First-principles data

Crystal	Symmetry	Theory	Remark	Result
pyrochlore Yb2Ti2O7	-	BEEF-vdW	-	cell volume 1054 Å³; number of formula units Z 8; volume per atom 11.98 Å³
Na2Ag2TiSe4	C222	r2SCAN meta-GGA	-	cell volume (18 atoms) 475.6 Å³
PbO2	P21/m	r2SCAN+rVV10	-	cell volume 303.8 Å³; number of formula units Z 6
GaAlB2As4	I-4	r2SCAN meta-GGA	-	cell volume 285.3 Å³; number of formula units Z 2
NbRu2Al	Fm-3m	SevenNet-l3i5 (machine-learned potential)	-	cell volume (16 atoms) 239.2 Å³; volume per atom 14.95 Å³
L12 TiZn3	Pm-3m	DFT (PBEsol)	-	cell volume 57.34 Å³; number of formula units Z 1
CaEuAl8	Cmmm	DFT (PBE)	-	cell volume (Z = 2) 423.1 Å³; volume per atom 21.15 Å³
NiAs-type MgPo	P63/mmc	r2SCAN+rVV10	-	cell volume (Z = 2) 113.8 Å³; volume per atom 28.46 Å³
MgAl2Se4	Cccm	MACE-MPA-0 (machine-learned potential)	-	cell volume (28 atoms) 679.5 Å³; volume per atom 24.27 Å³
thiospinel CuRh2S4	-	MACE-MPA-0 (machine-learned potential)	-	cell volume (Z = 8) 968.1 Å³
In2Ga3Ge	Pm	MACE-MPA-0 (machine-learned potential)	doubtful	cell volume (6 atoms) 131.0 Å³
GaSiCN	P3m1	SCAN	-	cell volume 43.67 Å³; number of atoms in the cell 4
C6H8FNO2	P41	rVV10	-	cell volume (72 atoms) 585.9 Å³
LaCu2O4	C2/c	r2SCAN+U	-	cell volume (28 atoms) 337.7 Å³
LiTlRuCl6	P312	r2SCAN+rVV10	-	cell volume (Z = 1) 231.3 Å³; volume per atom 25.70 Å³
InSbO3	R3m	DFT (PBEsol)	-	cell volume (hexagonal axes, 15 atoms) 235.4 Å³
V7Ir	I4/mmm	DFT (PBEsol)	-	cell volume (Z = 2) 207.0 Å³
CaPb2V2O7	Cmc21	PBE+U	-	cell volume (48 atoms) 663.4 Å³
HfZrCrMo3	R3m	r2SCAN meta-GGA	-	cell volume (hexagonal axes) 311.1 Å³; number of atoms in the cell 18; volume per atom 17.28 Å³
Rh4CuAl3	Im-3m	r2SCAN meta-GGA	-	cell volume (16 atoms) 208.6 Å³
Sr3Hg2	P4/mbm	r2SCAN meta-GGA	-	cell volume 363.9 Å³; number of atoms in the cell 10
CrAl9Sn3Si5	P-62m	DFT (PBE)	-	cell volume 327.4 Å³; number of atoms in the cell 18
Al5P2BiSb2	R3m	DFT (PBEsol)	-	cell volume (hexagonal axes, 30 atoms) 779.4 Å³
SbNbC2	P63mc	r2SCAN meta-GGA	-	cell volume 156.2 Å³; number of atoms in the cell 8